{"formula": "yttrium hafnium oxide Y4Hf3O12", "sg": "P-1", "case": "hole carriers", "xc": "r2SCAN with spin–orbit coupling", "remark": "The holes are so heavy that they may hop rather than move in bands, which the calculation assumes", "Seebeck coefficient at 900 K (doping 1e+18 per cm³) [μV/K]": 859, "Seebeck coefficient at 900 K (doping 1e+19 per cm³) [μV/K]": 661, "Seebeck coefficient at 900 K (doping 1e+20 per cm³) [μV/K]": 462, "Seebeck coefficient at 900 K (doping 1e+21 per cm³) [μV/K]": 265}
{"formula": "BaGaSiF", "sg": "P4/nmm", "case": "at the lattice parameters of BaAlSiF", "xc": "DFT (r2SCAN)", "mean distance to the nearest neighbour [Å]": 2.604, "mean distance from the Ga site to its 4 nearest neighbours [Å]": 2.578}
{"formula": "PuOSe", "sg": "P4/nmm", "xc": "DFT (r2SCAN)", "energy of formation [eV per atom]": -2.7}
{"formula": "cubic Si(100)/monoclinic As2Te3(001) heterojunction", "xc": "r2SCAN+rVV10 with HSE06 band edges", "valence offset (film less substrate) [eV]": -0.274, "conduction offset (film less substrate) [eV]": 0.177}
{"formula": "ReO3-type ScF3", "case": "titanium incorporated on the scandium sublattice", "xc": "r2SCAN with HSE06 band edges", "zero phonon line (hole capture at charge 0) [eV]": 5.61, "relaxation energy (hole capture at charge 0) [eV]": 1.64, "mean phonon energy (hole capture at charge 0) [meV]": 77, "lower bound on the Huang Rhys factor (hole capture at charge 0)": 21.3, "classical barrier to nonradiative capture (hole capture at charge 0) [eV]": 2.42, "emission peak if radiative (hole capture at charge 0) [eV]": 3.98}
{"formula": "CsKPH5", "sg": "Cm", "xc": "SCAN", "hole mass (harmonic mean over directions) [m_e]": 1.658}
{"formula": "Sc4RhCu2Al", "sg": "R-3m", "xc": "DFT (r2SCAN)", "interband ε2 (0.5 eV)": 67, "interband ε2 (0.75 eV)": 51, "interband ε2 (1 eV)": 28, "interband ε2 (1.25 eV)": 19, "interband ε2 (1.5 eV)": 16, "interband ε2 (2 eV)": 13}
{"formula": "trigonal Ge2Sb2Te5(0001) with a hexagonal La(0001) overlayer", "xc": "r2SCAN+rVV10", "remark": "this method failed a lab check: work of separation", "work of separation [J/m²]": 2.02}
{"formula": "intermetallic Hf2PdCu3", "sg": "P4mm", "xc": "DFT (r2SCAN)", "plasma frequency [eV]": 3.42, "rms Fermi velocity [×10⁵ m/s]": 4.58, "resistivity times mean free path [×10⁻¹⁶ Ω m²]": 21.5, "lowest plasma frequency [eV]": 1.99, "highest plasma frequency [eV]": 3.94, "resistivity times mean free path along best axis [×10⁻¹⁶ Ω m²]": 15.9}
{"formula": "intermetallic Ca3Mg7Pd4", "sg": "C2/m", "xc": "DFT (r2SCAN)", "unscreened plasma energy of free electrons [eV]": 4.39, "least unscreened plasma energy over polarisations [eV]": 3.93, "lowest plasmon [eV]": 9.83, "plasmonic quality −ε1/ε2 at 633 nm": 1.9, "sunlight absorbed by an opaque piece [%]": 22, "daylight through a 10 nm film [%]": 43}
{"formula": "lead europium iodide Pb2EuI6", "sg": "R-3m", "xc": "r2SCAN+rVV10", "field gradient Vzz (Pb) [×10²¹ V/m²]": 1.94, "field gradient's asymmetry (Pb)": 0.00, "field gradient Vzz (Eu) [×10²¹ V/m²]": 0.61, "field gradient's asymmetry (Eu)": 0.00, "quadrupole coupling size (Eu) [MHz]": 13.3, "highest NQR line (Eu) [MHz]": 4.00}
{"formula": "CrTiSbO6", "sg": "P42nm", "case": "at 300 K", "xc": "r2SCAN+U", "lattice thermal conductivity within one 100 nm grain (a) [W/(m K)]": 11, "lattice thermal conductivity within one 100 nm grain (b) [W/(m K)]": 11, "lattice thermal conductivity within one 100 nm grain (c) [W/(m K)]": 11}